Simulation summary

tolbachite (CuCl₂) (space group C2/m, No. 12) by PET-OMATPES (a learned potential that was trained on r²SCAN), at its own relaxed structure and not DFT's => volume of the conventional unit cell 135.2 Å³, number of formula units Z 2, volume per atom 22.53 Å³
Zr4CN3 (space group Cmmm) by DFT (r2SCAN) => volume of the conventional unit cell 197.2 Å³, number of formula units Z 2
SiGe3O8 (space group Immm) by rigid-ion Morse (force field) => volume of the conventional unit cell 219.5 Å³, number of formula units Z 2
Y₂HfGeO₇ (space group Cm, No. 8) by DFT (r2SCAN) => volume of the conventional unit cell (Z = 4) 545.4 Å³
Mn3ZnO4 (space group P-43m) by DFT-PBEsol (remark: not the ground state) => volume of the conventional unit cell (8 atoms) 102.2 Å³
Li₂MnCl₄ (space group Fmmm, No. 69) by DFT-PBE => volume of the conventional unit cell (28 atoms) 553.1 Å³
hcp Ga (space group P6₃/mmc, No. 194) by r²SCAN-L => volume of the conventional unit cell (2 atoms) 37.09 Å³, volume per atom 18.55 Å³
Ta₅Mn₄Ni (space group P4/mmm, No. 123) by DFT (r2SCAN) => volume of the conventional unit cell (Z = 1) 141.5 Å³
Sc₂TiGa (space group P4/mmm, No. 123) by DFT (r2SCAN) => volume of the conventional unit cell (Z = 1) 78.99 Å³, volume per atom 19.75 Å³
Zn₂NF (space group Pna2₁, No. 33) by hybrid DFT (HSE06) => volume of the conventional unit cell (16 atoms) 218.4 Å³
BaMg3Ag2 (space group P6/mmm) by DFT-PBEsol => volume of the conventional unit cell 147.8 Å³, number of formula units Z 1
Ba₂LaSbS₆ (space group Fm3̄m, No. 225) by PET-OMAD-S (machine-learned potential) => volume of the conventional unit cell (Z = 4) 1088 Å³
BaPtTeO₆ (space group P312, No. 149) by DFT-PBEsol => volume of the conventional unit cell 138.0 Å³, number of atoms in the cell 9
NiPtF6 (space group R-3) by DFT-PBEsol => volume of the conventional unit cell (hexagonal axes, 24 atoms) 286.0 Å³, volume per atom 11.92 Å³
Zr₈Ag₄Zn₃Hg (space group Immm, No. 71) by MACE-MPA-0 (machine-learned potential) => volume of the conventional unit cell 633.8 Å³, number of atoms in the cell 32
AgAl3 (space group C2/c) by r²SCAN+SOC => volume of the conventional unit cell 261.6 Å³, number of atoms in the cell 16
Ga₂Al₄O₉ (space group P3̄c1, No. 165) by r²SCANh => volume of the conventional unit cell (Z = 2) 264.0 Å³, volume per atom 8.800 Å³
SrCuSbF (space group P4/nmm) by PET-MAD-S 1.6 (machine-learned potential) => volume of the conventional unit cell (Z = 2) 164.6 Å³, volume per atom 20.57 Å³
SrMn2P2 (space group I4/mmm) by r²SCANh => volume of the conventional unit cell (Z = 2) 204.4 Å³
PdTa₂S₄Te₂ (space group C2/m, No. 12) by r²SCAN+D3(BJ) => volume of the conventional unit cell (18 atoms) 393.6 Å³, volume per atom 21.87 Å³
Co₅Si₂B (space group I4/mcm, No. 140) by DFT (r2SCAN) => volume of the conventional unit cell 317.4 Å³, number of formula units Z 4
Sn₂ZrSe₃Te₃ (space group P3m1, No. 156) by PBE+D3(BJ) => volume of the conventional unit cell (9 atoms) 246.8 Å³
hexagonal PuGa₃ by DFT (r2SCAN) => volume of the conventional unit cell (8 atoms) 155.9 Å³
LaIr₃Si₂ (space group Imma, No. 74) by DFT-PBE => volume of the conventional unit cell 405.4 Å³, number of atoms in the cell 24, volume per atom 16.89 Å³